{"compound": "tetragonal PdO", "system": "at 600 K", "method": "DFT (r2SCAN)", "frequency below which phonons contribute 50% of κL [cm-1]": 106, "frequency below which phonons contribute 90% of κL [cm-1]": 214}
{"compound": "Ba3Al2As4", "space_group": "Pnma", "system": "at 600 K", "method": "r2SCAN+rVV10", "frequency below which phonons contribute 50% of κL [cm-1]": 29, "frequency below which phonons contribute 90% of κL [cm-1]": 91}
{"compound": "Sr₂Ca₃Sb₄", "space_group": "P2₁/c", "system": "at 600 K", "method": "r2SCAN+rVV10", "frequency below which phonons contribute 50% of κL [cm-1]": 31, "frequency below which phonons contribute 90% of κL [cm-1]": 93}
{"compound": "PaOI2", "space_group": "R3m", "system": "at 300 K", "method": "r2SCAN+rVV10", "frequency below which phonons contribute 50% of κL [cm-1]": 54, "frequency below which phonons contribute 90% of κL [cm-1]": 114}